Calculated properties

- NbW2Ta3 (P4/mmm): GGA-PBEsol (remark: without LO-TO splitting) top zone-centre optical mode 211 cm-1
- Eu3InO (Pm-3m): HSE (remark: without LO-TO splitting) top zone-centre optical mode 197 cm-1
- CdAuCsSe2 (Cmme), -0.75% biaxial strain in the (001) plane: r²SCAN (remark: without LO-TO splitting) top zone-centre optical mode 228 cm-1
- RuOsBaO6 (P312): r²SCAN (remark: doubtful: the cells may be in different spin or electronic states, so their differences needn't come from the stated change; without LO-TO splitting) top zone-centre optical mode 658 cm-1
- SiBr4 (I-42m), at 2 GPa: rVV10 (remark: without LO-TO splitting) top zone-centre optical mode 448 cm-1
- Cu5Ag (P4/mmm): r²SCAN (remark: without LO-TO splitting) top zone-centre optical mode 246 cm-1
- TaAsS (P21/c): GGA-PBEsol (remark: without LO-TO splitting) top zone-centre optical mode 373 cm-1
- Tl4As3Bi (Amm2): PET-OMAD-S (machine-learned potential) (remark: without LO-TO splitting) top zone-centre optical mode 177 cm-1
- ZnPbMgSe3 (P3m1): MACE-MPA-0 (machine-learned potential) (remark: without LO-TO splitting) top zone-centre optical mode 260 cm-1
- Ag2NiFe (P4mm): GGA-PBEsol (remark: without LO-TO splitting) top zone-centre optical mode 232 cm-1
- V4Mo (I4/m), on the lattice of MoFe4: GGA-PBEsol (remark: without LO-TO splitting) top zone-centre optical mode 338 cm-1
- GaCuSeS (I212121): r²SCAN (remark: without LO-TO splitting) top zone-centre optical mode 333 cm-1